At the r2SCAN level, DyAl2 (Fd-3m) shows a crystal density of 5.99 g/cm³, an energy relative to the most stable decomposition products of -93 meV per atom and a Fermi-level density of states of 0.69 per eV per atom. As measured, it has a density of 5.965 g/cm³ (X-ray density).

At the Stillinger-Weber (force field) level, Cd2HgSe3 (Cc, monoclinic) ((001) biaxial strain, ε∥ = +1.5%, ε⊥ = 0) (remark: without LO-TO splitting) shows a top zone-centre optical mode of 244 cm-1.

According to r²SCAN+rVV10 shifted to the HSE06 gap, KVH2Cl8 (P-1, triclinic) has a static refractive index n(0) of 2.13, an ε_inf of 4.54, an index of refraction at 589 nm of 2.83, a birefringence in the long-wavelength limit of 0.135, a birefringence at 589 nm of 0.861 and an E_onset (direct absorption, α = 1/μm) of 1.94 eV.

According to r2SCAN, Rb(H2SO4)(HSO4) (P21/c) has a 11 component of the elastic stiffness tensor in Voigt notation of 25.8 GPa, a 12 component of the elastic stiffness tensor in Voigt notation of 9.2 GPa, a 13 component of the elastic stiffness tensor in Voigt notation of 7.8 GPa, a 22 component of the elastic stiffness tensor in Voigt notation of 32.7 GPa, a 23 component of the elastic stiffness tensor in Voigt notation of 11.9 GPa and a 33 component of the elastic stiffness tensor in Voigt notation of 30.5 GPa.

According to r²SCAN+U+rVV10, Na6TiBr8 (R-3m, rhombohedral) has an effective density of states at the valence band edge at 300 K of 6.7e+20 cm⁻³, an energy offset ΔE to the next same-spin valence band of 0.00 eV and an energy spacing ΔE between the α- and β-spin valence-band tops of 2.36 eV.

At the r2SCAN level, CrRu5 (Amm2) shows a heat of formation of 0.0 eV atom⁻¹.

According to r2SCAN, IrZr on amorphous Al2O3 (remark: a learned potential made the glass; this method failed a lab check: effective work function on HfO₂) has a WF_eff of 3.71 eV.

At the HSE06 level, Cs2CaV2O7 (P21/c, monoclinic) shows a theoretical smallest direct band-gap energy Eg,dir of 5.09 eV and a theoretical band gap including spin-orbit coupling of 5.09 eV.